Mg2HgCdS4 (space group I-42m, No. 121), T = 300 K by r²SCAN => phonon thermal conductivity along the a axis 4.8 W/(m·K), κL along b 4.8 W/(m·K), phonon thermal conductivity parallel to c 2.1 W/(m·K)
GdDyCCl2 (space group P3m1) by r²SCAN+rVV10 => net magnetic moment excluding Dy 4f moments 7 μB per formula unit, magnetization excluding the Dy 4f moments 0.74 T
Rh4Ir2Pt3 (space group C2/m, No. 12) by HSE => computed electronic band gap 0.00 eV
Y3Mg2TiS8 (space group R-3m, No. 166), T = 300 K by r²SCAN => cubic-to-harmonic force ratio in percent at classical thermal displacements 19, percentage share of four-phonon interactions in the scattering of heat-conducting phonons 6, tunnelling contribution as a percentage of thermal conductivity 3
NbPt2 (space group Immm, No. 71) by HSE => lowest optical-branch frequency at the BZ center (negative for an imaginary mode) 107.8 cm⁻¹
Sc4NiPt2Ag (space group R-3m) by r²SCAN => 3d-projected local density of states at the Fermi level per eV per scandium atom 0.56, 3d-projected local density of states at the Fermi level per eV per nickel atom 0.64, 5d-projected local density of states at the Fermi level per eV per platinum atom 0.19, 4d-projected local density of states at the Fermi level per eV per silver atom 0.052
Ag2CdZn3Ga2S8 (space group P1, No. 1), F_S defect, position 1a, x/a = 0.85, y/b = 0.82, z/c = 0.74 by DD-RSH-CAM => ε(+/-) − Ev 2.62 eV, Ec − ε(+/-) 0.67 eV
CaScPt2Ga2 (space group P-3m1, No. 164) by r²SCAN => rigidity modulus 33.7 GPa, elastic modulus 89.8 GPa, Poisson's ratio 0.33, volumetric mass density 8.80 g/cm^3, bulk modulus of elasticity 77.6 GPa, Ranganathan–Ostoja-Starzewski anisotropy index 0.70
CsClO2 (space group Cmcm, No. 63) by r²SCAN => EFG tensor eigenvalue Vzz for Cs -5.72 ×10²¹ V/m², ηQ(Cs) 0.60, size of the Cs NMR quadrupolar coupling CQ 0.474 MHz, highest Cs NQR frequency 0.098 MHz, EFG tensor eigenvalue Vzz for Cl -48.7 ×10²¹ V/m², ηQ(Cl) 0.50
Ca2FeO4 (space group I4/mmm, No. 139) by r²SCAN+U => formation enthalpy -2.53 eV/atom
Cd2Ta2O7 (space group Fd-3m, No. 227) by r²SCAN => largest phonon frequency in the Brillouin zone 927 cm⁻¹, average phonon frequency 316 cm⁻¹, Debye characteristic temperature from the first moment of the phonon spectrum 606 K, width of the widest forbidden frequency range between phonon bands 76 cm⁻¹, ZPVE 58.7 meV per atom, cV(298 K) 0.314 J g⁻¹ K⁻¹
pyrochlore Tb2Ru2O7 by r²SCAN => bulk elastic modulus 212 GPa
SrCaBi2 (space group P4/mmm) by r²SCAN+rVV10 => number of electrons in occupied 6s states per Bi atom 1.9, DOS-weighted average of E − EF over occupied Bi 6s states -10.77 eV, number of electrons in occupied 6p states per Bi atom 4.3, DOS-weighted average of E − EF over occupied Bi 6p states -2.26 eV
CaPt4Al6 (space group P-6m2), neutral Al-on-Ca antisite, 66-atom cell, from the pure elements by GGA-PBEsol => energy of formation 2.56 eV
In (101) on Sc2O3 (110) by r²SCAN+rVV10 => equilibrium interface separation deq 2.31 angstrom
Li2PbGeS3Se (space group Cm, No. 8) by GGA-PBEsol => lowest optical-branch frequency at the BZ center (negative for an imaginary mode) 26.67 cm⁻¹, direction-averaged optical dielectric constant 8.365, static refractive index n(0) averaged over directions 2.892
BiSeO (space group I4/mmm), +2% uniaxial strain along [001] by GGA-PBEsol => lowest optical-branch frequency at the BZ center (negative for an imaginary mode) 53.73 cm⁻¹, Tr(κL)/3 at room temperature 2.884 W/(m·K), κph(300 K) perpendicular to the c axis 3.479 W/(m·K), c-axis component of the lattice thermal conductivity tensor at room temperature 1.694 W/(m·K), average lattice thermal conductivity of the isotopically pure crystal at room temperature 2.903 W/(m·K)
FeGa2VO6 (space group C2/c, No. 15) by r²SCAN+U => EFG tensor eigenvalue Vzz for V 1.64 ×10²¹ V/m², ηQ(V) 0.56, size of the V NMR quadrupolar coupling CQ 2.06 MHz, highest V NQR frequency 0.426 MHz
Hf2TiNi2Pd2As4 (space group Pm, No. 6), n-type carriers by r²SCAN + spin-orbit coupling (remark: The undoped crystal's own electrons and holes change the coefficient by 10 μV/K or more up to 10²⁰ per cm³ at 300 K, up to 10²¹ at 600 K and up to 10²¹ at 900 K, and the second set's often at heavier doping and lower temperature too. Those values hang on the overlap, and on giving electrons and holes the same relaxation time. r2SCAN can close a real gap. HSE06 gives these bands no gap) => Seebeck coefficient (1e+18 cm⁻³ doping, 900 K) -3 μV/K, Seebeck coefficient (1e+19 cm⁻³ doping, 900 K) -4 μV/K, Seebeck coefficient (1e+20 cm⁻³ doping, 900 K) -9 μV/K, Seebeck coefficient (1e+21 cm⁻³ doping, 900 K) -53 μV/K
Rb3KCu2F9 (space group P-3m1) by r²SCAN => V/N 15.5 Å³ per atom
BaFe2Se3 (space group Pmc21, No. 26) by r²SCAN+rVV10 and PBEsol+U => maximum e33 over all directions 0.27 C m⁻², maximum longitudinal piezoelectric coefficient d33* 7.3 pC/N, maximum shear piezoelectric coefficient d 7.1 pC/N, magnitude of the piezoelectric charge constant under hydrostatic pressure 4.0 pC/N, largest longitudinal piezoelectric voltage constant 39.5 mV m/N, largest squared electromechanical coupling coefficient for thickness vibration 0.8 %
Y3Ta3OsIr4PtSb6 (space group Pmm2, No. 25) by r²SCAN => volumetric mass density 11.54 g/cm^3, decomposition energy (negative if stable) 24 meV per atom, energy of cohesion 6.06 eV/atom
RaSr5O6 (space group C2/m, No. 12) by r²SCAN shifted to the HSE06 gap => direct-transition absorption onset at α = 1 × 10⁴ cm⁻¹ 4.45 eV, computed absorption threshold measured from the band-gap energy 0.15 eV, direct-transition absorption onset at α = 10 × 10⁴ cm⁻¹ 5.22 eV, 589 nm absorption coefficient due to k-conserving transitions 0.00 per μm, maximum theoretical PV efficiency for a 0.5-micrometer-thick absorber (direct absorption only) 0.0 %
Ni4B3 (space group C2/c, No. 15) by r²SCAN+DMFT at 600 K with a fixed double counting => magnetic-ion share of the DMFT DOS at the gap edge where that share is smaller (0 if gapless or if a wide band sets the gap) 0.00 %
BaSr2Mg2In2 (space group R-3m) by r²SCAN => size of the Sr NMR quadrupolar coupling CQ 11.6 MHz, highest Sr NQR frequency 1.94 MHz, EFG tensor eigenvalue Vzz for Mg 2.68 ×10²¹ V/m², ηQ(Mg) 0.00, size of the Mg NMR quadrupolar coupling CQ 12.9 MHz, highest Mg NQR frequency 3.86 MHz
DyRu2Ge2 (space group I4/mmm) by r²SCAN (remark: without LO-TO splitting) => highest optical phonon frequency at Γ 295 cm⁻¹
La3Ga5ZrO14 (space group P321) by r²SCAN => EFG tensor eigenvalue Vzz for La -8.36 ×10²¹ V/m², ηQ(La) 0.48, size of the La NMR quadrupolar coupling CQ 41.7 MHz, highest La NQR frequency 8.72 MHz, EFG tensor eigenvalue Vzz for Zr -6.06 ×10²¹ V/m², ηQ(Zr) 0.00
Mg5Au6Ga (space group C2/m, No. 12) by revTPSS (remark: doubtful) => DOS within ~0.4 eV of EF 0.327 states/eV per atom
MgFeF4 (space group P-1) by r²SCAN+U => fractional change in magnetic moment per fractional change in volume 0.03, bulk modulus of elasticity 57.3 GPa
BSi2P (space group I-42d, No. 122) by r²SCAN (remark: doubtful) => electron effective mass m* 0.30 m_e
SrLa2YIr (space group P4/mmm, No. 123) by r²SCAN => real part of the dielectric function at 633 nm 1.8, Im(ε) at 633 nm 15
AcPdScTe3 (space group P21/m, No. 11) by r²SCAN+rVV10 => DOS-weighted average of E − EF over occupied Ac 5f states -3.65 eV, number of electrons in occupied 5s states per Te atom 1.7, DOS-weighted average of E − EF over occupied Te 5s states -11.60 eV, number of electrons in occupied 5p states per Te atom 4.5, DOS-weighted average of E − EF over occupied Te 5p states -3.30 eV